Calculated properties

[r²SCAN+D3(BJ)] InGaTe2 (space group P-6m2, #187): volume of the unit cell (8 atoms) = 263.4 Å³
[r²SCAN+rVV10] KBiO3 (space group Pn-3): volume of the unit cell = 999.0 Å³, number of formula units Z = 12
[GFN1-xTB (tight binding)] AlB3N4 (space group Pmm2) (remark: doubtful: it relaxed to a cell whose proportions differ from the given one's by over 8%): volume of the unit cell = 92.16 Å³, number of formula units Z = 1, volume per atom = 11.52 Å³
[DFT (r2SCAN)] CsKPbO3 (space group Cmcm, #63): volume of the unit cell = 510.0 Å³, number of atoms in the cell = 24
[DFT-PBEsol] O3-NaScO2: volume of the unit cell (hexagonal axes, Z = 3) = 139.5 Å³, volume per atom = 11.62 Å³
[SevenNet-l3i5 (machine-learned potential)] Nb3CuFe2 (space group P4/mmm, #123) (remark: doubtful: it relaxed to a cell whose proportions differ from the given one's by over 8%): volume of the unit cell (6 atoms) = 89.57 Å³
[GFN1-xTB (tight binding)] graphite (carbon) (space group P63/mmc, #194): volume of the unit cell = 34.02 Å³, number of atoms in the cell = 4
[PET-OMat-S (machine-learned potential)] SiGe (space group P2/c, #13): volume of the unit cell = 69.63 Å³, number of formula units Z = 2
[SevenNet-l3i5 (machine-learned potential)] ZrHfO4 (space group P21, #4): volume of the unit cell = 143.6 Å³, number of formula units Z = 2
[DFT (r2SCAN)] Sc6As3Se2S (space group C2/m, #12): volume of the unit cell (24 atoms) = 481.2 Å³
[PBE+D3] double perovskite cesium silver antimony bromide (space group Fm-3m, #225): volume of the unit cell = 1451 Å³, number of formula units Z = 4, volume per atom = 36.27 Å³
[DFT-PBEsol] InVO4 (space group I41/amd): volume of the unit cell = 292.8 Å³, number of formula units Z = 4
[DFT-PBEsol] Sb2AlFeO6 (space group Pmm2, #25) (remark: not the ground state): volume of the unit cell (10 atoms) = 120.9 Å³
[DFT-PBE] LiNbO2S (space group Cc, #9): volume of the unit cell = 291.1 Å³, number of formula units Z = 4
[DFT-PBEsol] NbWMo (space group P3m1, #156): volume of the unit cell = 48.08 Å³, number of atoms in the cell = 3, volume per atom = 16.03 Å³
[DFT-PBE] TaNbC2 (space group P-6m2): volume of the unit cell = 52.82 Å³, number of formula units Z = 1, volume per atom = 13.21 Å³
[hybrid DFT (HSE06)] Mg3ZnCd2S4Se2 (space group P1): volume of the unit cell = 289.6 Å³, number of atoms in the cell = 12
[DFT-PBEsol] cubic perovskite potassium tin iodide: volume of the unit cell (Z = 1) = 231.4 Å³
[PET-OMat-S (machine-learned potential)] zinc metastannate (ZnSnO3) (space group C2/m, #12): volume of the unit cell (Z = 4) = 255.7 Å³
[BEEF-vdW] Hf2ZrC3 (space group I4/mmm): volume of the unit cell (Z = 2) = 152.7 Å³
[SevenNet-l3i5 (machine-learned potential)] LiIn3 (space group Pm-3m, #221): volume of the unit cell = 95.47 Å³, number of formula units Z = 1
[DFT-PBEsol] zircon-type scandium vanadate (space group I41/amd, #141): volume of the unit cell = 279.6 Å³, number of formula units Z = 4
[r²SCAN+rVV10] K2CdGeSe4 (space group I-42m, #121): volume of the unit cell = 429.9 Å³, number of formula units Z = 2
[DFT (r2SCAN)] TiMn2 (space group P63/mmc, #194): volume of the unit cell = 170.2 Å³, number of formula units Z = 4, volume per atom = 14.18 Å³